* Ba2Ca6ZnAg3 [I4mm]: PET-OMAD-S (machine-learned potential) volume per atom 31.9 Å3/atom
* B₂RuW₂ [P4/mnc, #128]: DFT-r2SCAN unscreened intraband plasma energy 2.46 eV, lowest of the three principal unscreened plasma energies 2.19 eV, Q_LSP (−ε′/ε″) at 633 nm 0.17, solar absorptance at zero transmittance 37 %, visible light transmittance of a 10 nm film 15 %, bandwidth of hyperbolic dispersion 0.00 eV
* KLiO₂Pb [C2/m, #12]: r²SCAN+rVV10 E_exf per unit area 19.9 meV/Å², layer exfoliation energy (ΔE_exf) 46 meV per atom, interlayer binding energy for an energetically more favourable stacking 20.1 meV/Å²
* AgAuCl₆Rb₂ [I4/mmm, #139]: DFT-HSE06 theoretical smallest direct gap 0.98 eV, theoretical band gap including spin-orbit coupling 0.88 eV, theoretical smallest direct gap including spin–orbit coupling (SOC) 1.03 eV
* monoclinic O₂Zr, F substituting for O complexed with Nb substituting for Zr: DFT-HSE06 (remark: shallow levels aren't counted) highest stable charge state q_max 2 e, lowest charge at which the defect is stable 0 e
* moschelite (HgI) [I4/mmm, #139]: r²SCAN+rVV10 E_hull 0.0 meV per atom, cohesive energy (E_coh) 1.39 eV per atom, ρ 7.74 g/cm^3, DFT+SOC formation energy -0.284 eV per atom; vs experimental value: density 7.64 g/cm³, formation enthalpy -121 kJ/mol for Hg2I2 (yellow, 298.16 K)
* Ir(111)/anti-rutile-structured Ti₂N(110): r²SCAN+rVV10 interfacial distance 1.72 Å
* Al₂Au₂Sn [P6₃/mmc, #194]: DFT-r2SCAN spectral reflectance R(λ) at 450 nm 72 %, spectral reflectance R(λ) at 550 nm 64 %, spectral reflectance R(λ) at 633 nm 65 %, spectral reflectance R(λ) at 650 nm 65 %